{"compound": "HfZr2N4", "space_group": "Cmcm", "method": "HSE06", "calculated band gap [eV]": 0.75}
{"compound": "orthorhombic lithium copper manganese oxide (LiCuMnO4)", "space_group": "Imma", "method": "r²SCAN+U", "electron density of states mass [m_e]": 0.45, "effective density of conduction states at 300 K [per cm³]": 7.6e+18, "distance to the next conduction band of its spin [eV]": 0.22, "distance to the conduction bottom of the other spin [eV]": 1.85, "hole mass [m_e]": 1.8, "hole density of states mass [m_e]": 1.4}
{"compound": "orthorhombic Ti-Ta-W compound TiTa6W5", "space_group": "Immm", "method": "r²SCAN", "mean Bader basin volume (Ti) [Å³]": 10.6, "mean Bader basin volume (Ta) [Å³]": 15.6, "mean Bader basin volume (W) [Å³]": 19.7}
{"compound": "non-crystalline Si:H (67 at.% Si and 33 at.% H, mass density 2.074 g cm⁻³)", "method": "r²SCAN+rVV10", "remark": "a learned potential made the glass", "harmonic heat capacity (100 K) [J/(g K)]": 0.320, "harmonic heat capacity (150 K) [J/(g K)]": 0.496, "harmonic heat capacity (200 K) [J/(g K)]": 0.645, "harmonic heat capacity (250 K) [J/(g K)]": 0.761, "harmonic heat capacity (300 K) [J/(g K)]": 0.847, "harmonic heat capacity (400 K) [J/(g K)]": 0.961}
{"compound": "orthorhombic La-Mg-Ni-Pt compound La2Mg4NiPt", "space_group": "Amm2", "method": "r²SCAN", "interband ε2 (3 eV)": 9.9, "interband ε2 (5 eV)": 4.8}
{"compound": "m-HfO2", "system": "substitutional nickel on the hafnium site", "method": "r²SCAN with HSE06 band edges", "transition level above valence band (+2/0) [eV]": 0.70, "transition level below conduction band (+2/0) [eV]": 4.99, "transition level above valence band (0/-1) [eV]": 1.40, "transition level below conduction band (0/-1) [eV]": 4.28, "transition level above valence band (-1/-2) [eV]": 1.81, "transition level below conduction band (-1/-2) [eV]": 3.88}
{"compound": "orthorhombic gadolinium indium oxide (GdInO3)", "space_group": "Pnma", "system": "at T = 300 K", "method": "r²SCAN", "cubic forces at classical thermal displacements percent of harmonic": 16, "four phonon percent of heat carrying phonons scattering": 26, "tunnelling percent of conductivity": 32}
{"compound": "ZrCu4In", "space_group": "F-43m", "method": "r²SCAN", "interband ε2 (0.5 eV)": 17, "interband ε2 (0.75 eV)": 8.2, "interband ε2 (1 eV)": 26, "interband ε2 (1.25 eV)": 71, "interband ε2 (1.5 eV)": 53, "interband ε2 (2 eV)": 31}
{"compound": "monoclinic C4H4N4O2Zn", "space_group": "P21/c", "method": "r²SCAN+rVV10", "elastic constant (C44) [GPa]": 6.6, "elastic constant (C55) [GPa]": 17.1, "elastic constant (C66) [GPa]": 11.1, "elastic constant (C15) [GPa]": 5.6, "elastic constant (C25) [GPa]": -2.8, "elastic constant (C35) [GPa]": 3.2}
{"compound": "rhombohedral rubidium potassium cadmium arsenide (Rb2K2CdAs2)", "space_group": "R-3m", "method": "r²SCAN+rVV10", "mean electron effective mass [electron masses]": 0.26}
{"compound": "orthorhombic cerium plutonium hydride (CePu2H8)", "space_group": "Immm", "method": "r²SCAN", "nearest neighbours (Pu–H) [Å]": 2.29, "nearest neighbours (Ce–H) [Å]": 2.33, "nearest neighbours (H–H) [Å]": 2.34}
{"compound": "orthorhombic europium cobalt rhodium phosphide (EuCoRh4P2)", "space_group": "Immm", "method": "r²SCAN", "net magnetic moment [μB per atom]": 0.99}